First-principles data

Within r2SCAN, In2Sn (C2/m) is found to have an unscreened Drude plasma frequency ħω_p of 7.54 eV, a lowest bare plasma energy over all polarisations of 6.56 eV, a lowest plasmon energy ħω_pl of 11.89 eV, a localised surface plasmon Q factor (−ε1/ε2) for 633 nm light of 1.4, an opaque-surface solar absorptance α_sol of 15 % and a visible transmittance T_vis at a film thickness of 10 nm of 13 %.
Within r2SCAN, V2RhIr9 (P4/mmm) is found to have an unscreened Drude plasma frequency ħω_p of 5.17 eV, a lowest bare plasma energy over all polarisations of 4.08 eV, a localised surface plasmon Q factor (−ε1/ε2) for 633 nm light of 0.29, an opaque-surface solar absorptance α_sol of 26 %, a visible transmittance T_vis at a film thickness of 10 nm of 8 % and a hyperbolic window width of 0.00 eV.
Within r2SCAN+rVV10, Cu2MgTe3 (P21/m) is found to have an unscreened Drude plasma frequency ħω_p of 4.34 eV, a lowest bare plasma energy over all polarisations of 0.65 eV, a lowest plasmon energy ħω_pl of 2.62 eV, a width of the transparency window above the plasmon of 0.00 eV and an opaque-surface solar absorptance α_sol of 57 %.
trigonal Ti2C (R-3m) was studied in r2SCAN, where its unscreened Drude plasma frequency ħω_p equals 3.73 eV, its lowest bare plasma energy over all polarisations equals 3.00 eV, its lowest plasmon energy ħω_pl equals 13.66 eV, its opaque-surface solar absorptance α_sol equals 48 %, its visible transmittance T_vis at a film thickness of 10 nm equals 33 % and its hyperbolic window width equals 0.00 eV.
Within r2SCAN, ScPt8 (I4/mmm) is found to have an unscreened Drude plasma frequency ħω_p of 6.01 eV, a lowest bare plasma energy over all polarisations of 5.88 eV, a localised surface plasmon Q factor (−ε1/ε2) for 633 nm light of 0.54, an opaque-surface solar absorptance α_sol of 29 %, a visible transmittance T_vis at a film thickness of 10 nm of 21 % and a hyperbolic window width of 0.00 eV.
Ni3VS4 (P-43m) was studied in r2SCAN, where its unscreened Drude plasma frequency ħω_p equals 1.27 eV, its lowest plasmon energy ħω_pl equals 20.24 eV, its opaque-surface solar absorptance α_sol equals 64 %, its visible transmittance T_vis at a film thickness of 10 nm equals 37 % and its avg. Im ε_inter for λ from 800 to 2500 nm equals 12.
ScHfIn (I4mm) was studied in r2SCAN, where its unscreened Drude plasma frequency ħω_p equals 3.92 eV, its lowest bare plasma energy over all polarisations equals 2.15 eV, its lowest plasmon energy ħω_pl equals 13.41 eV, its opaque-surface solar absorptance α_sol equals 45 %, its visible transmittance T_vis at a film thickness of 10 nm equals 22 % and its hyperbolic window width equals 0.13 eV.
TiRuAl (Cmcm) was studied in r2SCAN, where its unscreened Drude plasma frequency ħω_p equals 3.59 eV, its lowest bare plasma energy over all polarisations equals 2.87 eV, its lowest plasmon energy ħω_pl equals 18.35 eV, its opaque-surface solar absorptance α_sol equals 48 %, its visible transmittance T_vis at a film thickness of 10 nm equals 20 % and its hyperbolic window width equals 0.00 eV.
MoFe2 (Fd-3m) was studied in r2SCAN, where its unscreened Drude plasma frequency ħω_p equals 4.22 eV, its lowest plasmon energy ħω_pl equals 9.82 eV, its opaque-surface solar absorptance α_sol equals 38 %, its visible transmittance T_vis at a film thickness of 10 nm equals 11 % and its avg. Im ε_inter for λ from 800 to 2500 nm equals 42.
Within r2SCAN, MgZrAl2 (P4/mmm) is found to have an unscreened Drude plasma frequency ħω_p of 5.05 eV, a lowest bare plasma energy over all polarisations of 4.90 eV, a lowest plasmon energy ħω_pl of 15.16 eV, an opaque-surface solar absorptance α_sol of 45 %, a visible transmittance T_vis at a film thickness of 10 nm of 20 % and a hyperbolic window width of 0.00 eV.
TaNb5Ru6 (Cmmm) was studied in r2SCAN, where its unscreened Drude plasma frequency ħω_p equals 5.41 eV, its lowest bare plasma energy over all polarisations equals 5.15 eV, its lowest plasmon energy ħω_pl equals 10.50 eV, its opaque-surface solar absorptance α_sol equals 38 %, its visible transmittance T_vis at a film thickness of 10 nm equals 15 % and its hyperbolic window width equals 0.00 eV.
Within r2SCAN, EuGe (Cmcm) is found to have an unscreened Drude plasma frequency ħω_p of 2.44 eV, a lowest bare plasma energy over all polarisations of 1.77 eV, a lowest plasmon energy ħω_pl of 12.90 eV, an opaque-surface solar absorptance α_sol of 61 %, a visible transmittance T_vis at a film thickness of 10 nm of 37 % and a hyperbolic window width of 0.00 eV.
Within r2SCAN, Ni5B2 (C2/c) is found to have an unscreened Drude plasma frequency ħω_p of 3.40 eV, a lowest bare plasma energy over all polarisations of 3.08 eV, a lowest plasmon energy ħω_pl of 21.64 eV, a localised surface plasmon Q factor (−ε1/ε2) for 633 nm light of 0.42, an opaque-surface solar absorptance α_sol of 38 % and a visible transmittance T_vis at a film thickness of 10 nm of 31 %.
Within r2SCAN, Ru3PdAl4 (Pmmm) is found to have an unscreened Drude plasma frequency ħω_p of 5.28 eV, a lowest bare plasma energy over all polarisations of 4.83 eV, an opaque-surface solar absorptance α_sol of 44 %, a visible transmittance T_vis at a film thickness of 10 nm of 33 % and an avg. Im ε_inter for λ from 800 to 2500 nm of 22.
YIr4B4 (P42/n) was studied in r2SCAN, where its unscreened Drude plasma frequency ħω_p equals 2.46 eV, its lowest bare plasma energy over all polarisations equals 1.69 eV, its opaque-surface solar absorptance α_sol equals 51 %, its visible transmittance T_vis at a film thickness of 10 nm equals 23 % and its avg. Im ε_inter for λ from 800 to 2500 nm equals 25.
Within r2SCAN, Ag2AuTe3 (Immm) is found to have an unscreened Drude plasma frequency ħω_p of 6.02 eV, a lowest bare plasma energy over all polarisations of 5.17 eV, a lowest plasmon energy ħω_pl of 2.19 eV, a width of the transparency window above the plasmon of 0.00 eV, a localised surface plasmon Q factor (−ε1/ε2) for 633 nm light of 2.0 and an opaque-surface solar absorptance α_sol of 30 %.
NbNi4 (Imma) was studied in r2SCAN, where its unscreened Drude plasma frequency ħω_p equals 2.35 eV, its lowest bare plasma energy over all polarisations equals 1.54 eV, its lowest plasmon energy ħω_pl equals 15.10 eV, its opaque-surface solar absorptance α_sol equals 35 %, its visible transmittance T_vis at a film thickness of 10 nm equals 9 % and its hyperbolic window width equals 0.00 eV.
Within r2SCAN, NiTi3S6 (R-3) is found to have an unscreened Drude plasma frequency ħω_p of 2.05 eV, a lowest bare plasma energy over all polarisations of 1.69 eV, a lowest plasmon energy ħω_pl of 21.12 eV, an opaque-surface solar absorptance α_sol of 61 %, a visible transmittance T_vis at a film thickness of 10 nm of 42 % and a hyperbolic window width of 0.00 eV.
LaSn2Sb (P4/mmm) was studied in r2SCAN+rVV10, where its unscreened Drude plasma frequency ħω_p equals 7.19 eV, its lowest bare plasma energy over all polarisations equals 6.49 eV, its lowest plasmon energy ħω_pl equals 13.81 eV, its localised surface plasmon Q factor (−ε1/ε2) for 633 nm light equals 0.69, its opaque-surface solar absorptance α_sol equals 26 % and its visible transmittance T_vis at a film thickness of 10 nm equals 21 %.
Within r2SCAN+rVV10, ScSe3 (Cmcm) is found to have an unscreened Drude plasma frequency ħω_p of 6.92 eV, a lowest bare plasma energy over all polarisations of 0.48 eV, a lowest plasmon energy ħω_pl of 19.48 eV, a localised surface plasmon Q factor (−ε1/ε2) for 633 nm light of 1.6 and an opaque-surface solar absorptance α_sol of 39 %.
Within r2SCAN, Ca2Ni4SnSb3 (P-4m2) is found to have an unscreened Drude plasma frequency ħω_p of 4.57 eV, a lowest bare plasma energy over all polarisations of 3.89 eV, a lowest plasmon energy ħω_pl of 14.56 eV, a localised surface plasmon Q factor (−ε1/ε2) for 633 nm light of 0.27, an opaque-surface solar absorptance α_sol of 44 % and a visible transmittance T_vis at a film thickness of 10 nm of 46 %.
YSbS (P4/nmm) was studied in r2SCAN, where its unscreened Drude plasma frequency ħω_p equals 5.02 eV, its lowest bare plasma energy over all polarisations equals 0.35 eV, its lowest plasmon energy ħω_pl equals 16.71 eV, its opaque-surface solar absorptance α_sol equals 49 % and its hyperbolic window width equals 0.92 eV.
Ba2FeInO6 (P4/mmm) was studied in r2SCAN+U, where its unscreened Drude plasma frequency ħω_p equals 2.59 eV, its lowest bare plasma energy over all polarisations equals 0.95 eV, its opaque-surface solar absorptance α_sol equals 68 %, its visible transmittance T_vis at a film thickness of 10 nm equals 66 %, its hyperbolic window width equals 0.82 eV and its avg. Im ε_inter for λ from 800 to 2500 nm equals 5.1.
Zr3NiIr2ZnIn2 (Amm2) was studied in r2SCAN, where its unscreened Drude plasma frequency ħω_p equals 2.77 eV, its lowest bare plasma energy over all polarisations equals 1.79 eV, its lowest plasmon energy ħω_pl equals 14.47 eV, its opaque-surface solar absorptance α_sol equals 44 %, its visible transmittance T_vis at a film thickness of 10 nm equals 18 % and its hyperbolic window width equals 0.00 eV.
Y5IrZn4 (P4/mmm) was studied in r2SCAN, where its unscreened Drude plasma frequency ħω_p equals 4.06 eV, its lowest bare plasma energy over all polarisations equals 3.17 eV, its lowest plasmon energy ħω_pl equals 12.82 eV, its localised surface plasmon Q factor (−ε1/ε2) for 633 nm light equals 0.07, its opaque-surface solar absorptance α_sol equals 46 % and its visible transmittance T_vis at a film thickness of 10 nm equals 31 %.
Sc4SbSe2 (Cmcm) was studied in r2SCAN, where its unscreened Drude plasma frequency ħω_p equals 2.13 eV, its lowest bare plasma energy over all polarisations equals 1.79 eV, its lowest plasmon energy ħω_pl equals 16.88 eV, its localised surface plasmon Q factor (−ε1/ε2) for 633 nm light equals 0.03, its opaque-surface solar absorptance α_sol equals 52 % and its visible transmittance T_vis at a film thickness of 10 nm equals 42 %.
Rh3Ir2Pd (P4/mmm) was studied in r2SCAN, where its unscreened Drude plasma frequency ħω_p equals 7.39 eV, its lowest bare plasma energy over all polarisations equals 6.38 eV, its localised surface plasmon Q factor (−ε1/ε2) for 633 nm light equals 0.98, its opaque-surface solar absorptance α_sol equals 18 %, its visible transmittance T_vis at a film thickness of 10 nm equals 10 % and its hyperbolic window width equals 0.00 eV.
Within r2SCAN, Ag3Zn2Al (Cmmm) is found to have an unscreened Drude plasma frequency ħω_p of 7.95 eV, a lowest bare plasma energy over all polarisations of 7.55 eV, a lowest plasmon energy ħω_pl of 11.22 eV, a localised surface plasmon Q factor (−ε1/ε2) for 633 nm light of 0.37, an opaque-surface solar absorptance α_sol of 25 % and a visible transmittance T_vis at a film thickness of 10 nm of 21 %.
Within r2SCAN, CaCuZn (Imm2) is found to have an unscreened Drude plasma frequency ħω_p of 4.91 eV, a lowest bare plasma energy over all polarisations of 4.18 eV, a lowest plasmon energy ħω_pl of 11.47 eV, a localised surface plasmon Q factor (−ε1/ε2) for 633 nm light of 0.78, an opaque-surface solar absorptance α_sol of 29 % and a visible transmittance T_vis at a film thickness of 10 nm of 30 %.
Within r2SCAN, Hf2Pt9Ag (P4/mmm) is found to have an unscreened Drude plasma frequency ħω_p of 4.40 eV, a lowest bare plasma energy over all polarisations of 3.77 eV, an opaque-surface solar absorptance α_sol of 40 %, a visible transmittance T_vis at a film thickness of 10 nm of 11 %, a hyperbolic window width of 0.00 eV and an avg. Im ε_inter for λ from 800 to 2500 nm of 28.
TiV2Si6 (C222) was studied in r2SCAN, where its unscreened Drude plasma frequency ħω_p equals 3.39 eV, its lowest bare plasma energy over all polarisations equals 3.16 eV, its lowest plasmon energy ħω_pl equals 20.41 eV, its opaque-surface solar absorptance α_sol equals 50 %, its visible transmittance T_vis at a film thickness of 10 nm equals 21 % and its hyperbolic window width equals 0.00 eV.
LaNi2RuGa4 (R-3m) was studied in r2SCAN, where its unscreened Drude plasma frequency ħω_p equals 4.00 eV, its lowest bare plasma energy over all polarisations equals 2.43 eV, its lowest plasmon energy ħω_pl equals 14.25 eV, its opaque-surface solar absorptance α_sol equals 46 %, its visible transmittance T_vis at a film thickness of 10 nm equals 28 % and its hyperbolic window width equals 0.00 eV.